At the r²SCAN level, a Hf3InS6(0001) slab (P-31m) shows a surface energy of 0.06 J m⁻².
At the a learned potential, on a structure that the potential relaxed and DFT didn't level, Ga2NiZnTe4 (I-4) shows a volume of the MLFF-optimized structure without DFT optimization of 26.93 Å^3/atom, an E_f (MLIP energy and geometry, not DFT-relaxed) of -0.338 eV/atom and a ML-potential decomposition energy (negative if stable, structure relaxed by the potential and not by DFT) of 126 meV per atom.
At the r2SCAN+rVV10 level, Tl6ReCl12 (R-3) shows a closest Re–Cl contact distance of 2.33 Å and a closest Tl–Cl contact distance of 2.90 Å.
At the r2SCAN+rVV10, from the optical spectrum level, Sc4SbS2 (Cmcm) shows a free-carrier plasma frequency ω_p of 2.14 eV.
At the r2SCAN+rVV10 level, CdBr2(0001) [4H polytype] grown on La2O2Se(0001) shows a separation work of 0.331 J m⁻², a shortest nearest-neighbor distance across the interface of 3.42 Å and an interfacial dipole energy of -0.353 eV.
At the derived from r2SCAN and from the RPA on formation and cohesion (on r2SCAN's orbitals) level, defect chalcopyrite Ga2HgS4 shows a ΔE_f(RPA) − ΔE_f(DFT) of -0.02 eV/atom.
According to PBEsol, SbAl2NAs2 (Imm2) has an E_f of -0.10 eV/atom.
According to HSE06 with spin–orbit coupling, electrons in B (Pnnm) has a Seebeck coefficient S at T = 900 K and doping concentration 1e+18 cm⁻³ of -704 uV/K, a Seebeck coefficient S at T = 900 K and doping concentration 1e+19 cm⁻³ of -506 uV/K, a Seebeck coefficient S at T = 900 K and doping concentration 1e+20 cm⁻³ of -310 uV/K and a Seebeck coefficient S at T = 900 K and doping concentration 1e+21 cm⁻³ of -128 uV/K.
At the HSE06 level, NaAg2InF6 (P21/c) shows a calculated minimum direct band gap of 3.72 eV and a calculated band gap in the presence of spin-orbit coupling of 3.53 eV.
At the MS0 level, Mo8Cu (I4/mmm) (+1% [110] uniaxial strain) shows an average DOS within approximately ±0.2 eV of the Fermi level of 0.728 states/eV per atom, a strain energy E_s of 1.000 meV per atom and a uniaxial stress σ (positive in tension) of 2.273 GPa.
According to RPBE, CsCl-type AlCo has an average volume per atom of 11.9 Å^3/atom.
According to r²SCAN, RhLaGeN (P4/nmm) has an E_f of -1.11 eV/atom.
According to r²SCAN, ordered Ta1.5Nb1.5Ir11 (R3) has a maximum on-site magnetic moment of 0.34 μ_B, a spontaneous magnetization of 0.00 T, a Fermi-level spin polarization magnitude of 0.00 % and an energy advantage of parallel spin alignment over the best alternative arrangement of -4 meV per magnetic atom.
At the r²SCAN level, ZrTiAs (I4/mmm) shows a highest phonon frequency ω_max of 353 1/cm, a mean phonon frequency of 202 1/cm, a Debye temperature from the mean lattice vibrational frequency of 387 K, a maximum phonon gap width Δω_max of 0 1/cm, a ZPE of 37.6 meV per atom and a specific heat at constant volume at 298 K of 0.321 J/(g K).
According to r²SCAN, MgCaOS (Pca21) has a modulus of rigidity of 42.3 GPa, a Young's modulus of 107 GPa, a Poisson's coefficient ν of 0.26, a ρ of 2.59 g/cc, a bulk modulus of elasticity of 75.4 GPa and a universal anisotropy index A^U of 0.23.
At the r2SCAN with HSE06 band edges level, interstitial S in 15R-ZnS (R3m) (in the growth that favours it most) shows a charge-state +1 formation energy (E_F at the VB maximum) of 1.63 eV, a charge-state 0 formation energy (E_F at the VB maximum) of 2.30 eV and a charge-state -2 formation energy (E_F at the VB maximum) of 8.39 eV.